First-principles data

Within r2SCAN, La2Co3IrP4 (space group P-4m2) is found to have a field gradient Vzz (La) of -2.23 ×10²¹ V/m², a field gradient's asymmetry (La) of 0.99, a quadrupole coupling size (La) of 11.1 MHz and a highest NQR line (La) of 2.13 MHz.
Sc9Mg3O2 (space group P-3m1) was studied in r2SCAN, where its field gradient Vzz (O) equals 0.02 ×10²¹ V/m².
Cr4Rh4Ir5 (space group I4/m) was studied in r2SCAN, where its field gradient Vzz (Cr) equals -0.68 ×10²¹ V/m², its field gradient's asymmetry (Cr) equals 0.79, its quadrupole coupling size (Cr) equals 2.45 MHz, its highest NQR line (Cr) equals 1.35 MHz and its field gradient Vzz (Rh) equals 1.59 ×10²¹ V/m².
Within r2SCAN, La2Rh2Ag (space group P4/mbm) is found to have a field gradient Vzz (Ag) of 13.6 ×10²¹ V/m² and a field gradient's asymmetry (Ag) of 0.00.
CrMnFe14 (space group Cmmm) was studied in r2SCAN, where its field gradient Vzz (Cr) equals -0.58 ×10²¹ V/m², its field gradient's asymmetry (Cr) equals 0.45, its quadrupole coupling size (Cr) equals 2.09 MHz, its highest NQR line (Cr) equals 1.08 MHz, its field gradient Vzz (Mn) equals 3.74 ×10²¹ V/m² and its field gradient's asymmetry (Mn) equals 0.64.
Li2HfS3 (space group C2/m) was studied in r2SCAN, where its field gradient Vzz (Hf) equals -1.52 ×10²¹ V/m², its field gradient's asymmetry (Hf) equals 0.18, its quadrupole coupling size (Hf) equals 124 MHz and its highest NQR line (Hf) equals 26.5 MHz.
KSrCuI4 (space group P2_1/m) was studied in r2SCAN+rVV10, where its field gradient Vzz (K) equals -0.71 ×10²¹ V/m², its field gradient's asymmetry (K) equals 0.49, its quadrupole coupling size (K) equals 1.04 MHz, its highest NQR line (K) equals 0.539 MHz, its field gradient Vzz (Sr) equals 4.09 ×10²¹ V/m² and its field gradient's asymmetry (Sr) equals 0.65.
YCu3(OH)6Cl3 (space group P-3m1) was studied in r2SCAN+U, where its field gradient Vzz (O) equals 9.18 ×10²¹ V/m², its field gradient's asymmetry (O) equals 0.79, its quadrupole coupling size (O) equals 5.68 MHz, its highest NQR line (O) equals 1.56 MHz, its field gradient Vzz (H) equals 3.83 ×10²¹ V/m² and its field gradient's asymmetry (H) equals 0.04.
Cs2SnBr5Cl (space group I4mm) was studied in r2SCAN+rVV10, where its field gradient Vzz (Cs) equals 0.79 ×10²¹ V/m², its field gradient's asymmetry (Cs) equals 0.03, its quadrupole coupling size (Cs) equals 0.065 MHz, its highest NQR line (Cs) equals 0.014 MHz, its field gradient Vzz (Sn) equals 0.25 ×10²¹ V/m² and its field gradient's asymmetry (Sn) equals 0.00.
Within r2SCAN+rVV10, CsBaNbSe4 (space group P2_1/m) is found to have a field gradient Vzz (Cs) of 3.27 ×10²¹ V/m², a field gradient's asymmetry (Cs) of 0.23, a quadrupole coupling size (Cs) of 0.271 MHz, a highest NQR line (Cs) of 0.058 MHz, a field gradient Vzz (Ba) of -6.52 ×10²¹ V/m² and a field gradient's asymmetry (Ba) of 0.88.
VCuSn4 (space group P4/mcc) was studied in r2SCAN, where its field gradient Vzz (V) equals -4.12 ×10²¹ V/m², its field gradient's asymmetry (V) equals 0.00, its quadrupole coupling size (V) equals 5.19 MHz, its highest NQR line (V) equals 1.11 MHz, its field gradient Vzz (Cu) equals -1.41 ×10²¹ V/m² and its field gradient's asymmetry (Cu) equals 0.00.
CaMg2Ga (space group P4/nmm) was studied in r2SCAN, where its field gradient Vzz (Ca) equals 1.31 ×10²¹ V/m², its field gradient's asymmetry (Ca) equals 0.00, its quadrupole coupling size (Ca) equals 1.30 MHz, its highest NQR line (Ca) equals 0.278 MHz, its field gradient Vzz (Ga) equals -1.97 ×10²¹ V/m² and its field gradient's asymmetry (Ga) equals 0.00.
Within r2SCAN, Ba2YbSeO6 (space group Fm-3m) is found to have a field gradient Vzz (O) of 14.8 ×10²¹ V/m², a field gradient's asymmetry (O) of 0.02, a quadrupole coupling size (O) of 9.15 MHz and a highest NQR line (O) of 2.74 MHz.
Na2PbTeO6 (space group Pnn2) was studied in r2SCAN, where its field gradient Vzz (Pb) equals -17.7 ×10²¹ V/m², its field gradient's asymmetry (Pb) equals 0.23, its field gradient Vzz (Te) equals -6.58 ×10²¹ V/m² and its field gradient's asymmetry (Te) equals 0.01.
Within r2SCAN+rVV10, ZnGaAlTe2Se2 (space group C2) is found to have a field gradient Vzz (Te) of -25.7 ×10²¹ V/m², a field gradient's asymmetry (Te) of 0.74, a field gradient Vzz (Se) of -18.9 ×10²¹ V/m² and a field gradient's asymmetry (Se) of 0.47.
Y6MnGe2S14 (space group P3) was studied in r2SCAN, where its field gradient Vzz (Mn) equals -0.31 ×10²¹ V/m², its field gradient's asymmetry (Mn) equals 0.00, its quadrupole coupling size (Mn) equals 2.46 MHz and its highest NQR line (Mn) equals 0.738 MHz.
Within r2SCAN, Sc2CuGe (space group P2_1/m) is found to have a field gradient Vzz (Cu) of 5.87 ×10²¹ V/m², a field gradient's asymmetry (Cu) of 0.38, a quadrupole coupling size (Cu) of 31.2 MHz, a highest NQR line (Cu) of 16.0 MHz, a field gradient Vzz (Ge) of 2.47 ×10²¹ V/m² and a field gradient's asymmetry (Ge) of 0.26.
Within r2SCAN, AlPu3S6 (space group Cmc2_1) is found to have a field gradient Vzz (Al) of -0.67 ×10²¹ V/m², a field gradient's asymmetry (Al) of 0.19, a quadrupole coupling size (Al) of 2.37 MHz and a highest NQR line (Al) of 0.705 MHz.
Within r2SCAN, Zr3In3Al2 (space group P-62m) is found to have a field gradient Vzz (Zr) of -11.5 ×10²¹ V/m², a field gradient's asymmetry (Zr) of 0.30, a quadrupole coupling size (Zr) of 49.0 MHz, a highest NQR line (Zr) of 14.4 MHz, a field gradient Vzz (In) of -8.11 ×10²¹ V/m² and a field gradient's asymmetry (In) of 0.12.
Within r2SCAN, CaMg2In2 (space group I4/mmm) is found to have a field gradient Vzz (Ca) of 0.92 ×10²¹ V/m², a field gradient's asymmetry (Ca) of 0.00, a quadrupole coupling size (Ca) of 0.903 MHz, a highest NQR line (Ca) of 0.194 MHz, a field gradient Vzz (Mg) of -0.60 ×10²¹ V/m² and a field gradient's asymmetry (Mg) of 0.00.
Within r2SCAN+rVV10, Sr(H2SO4)(HSO4)2 (space group P-1) is found to have a field gradient Vzz (Sr) of 3.12 ×10²¹ V/m², a field gradient's asymmetry (Sr) of 0.39, a quadrupole coupling size (Sr) of 23.0 MHz and a highest NQR line (Sr) of 3.79 MHz.
Within r2SCAN, CaEu(OH)2Cl2 (space group P3m1) is found to have a field gradient Vzz (Ca) of 3.73 ×10²¹ V/m², a field gradient's asymmetry (Ca) of 0.00, a quadrupole coupling size (Ca) of 3.68 MHz, a highest NQR line (Ca) of 0.789 MHz, a field gradient Vzz (Eu) of 14.8 ×10²¹ V/m² and a field gradient's asymmetry (Eu) of 0.00.
Within r2SCAN+rVV10, Na2S·5H2O (space group Cmcm) is found to have a field gradient Vzz (S) of -1.79 ×10²¹ V/m², a field gradient's asymmetry (S) of 0.01, a quadrupole coupling size (S) of 3.00 MHz and a highest NQR line (S) of 1.50 MHz.
Within r2SCAN, CaLa3Pt8 (space group R3m) is found to have a field gradient Vzz (Ca) of -0.19 ×10²¹ V/m², a field gradient's asymmetry (Ca) of 0.00, a quadrupole coupling size (Ca) of 0.189 MHz and a highest NQR line (Ca) of 0.041 MHz.